Calculated properties

Task: estimate the PBE result for half-Heusler yttrium palladium bismuthide.
Answer: calculated density 8.81 g/cc, energy relative to the most stable decomposition products -140 meV per atom, crystal binding energy relative to isolated atoms 4.43 eV atom⁻¹ and electronic density of states at the Fermi level N(EF) 0.01 per eV per atom

Task: estimate the r²SCAN+U result for Fe4O5 (#63).
Answer: maximal altermagnetic spin-splitting energy 0.00 eV, avg. altermagnetic splitting ΔE_avg 0.000 eV and energy gain of the most stable altermagnetic configuration over the lowest non-altermagnetic one 0.1 meV per magnetic atom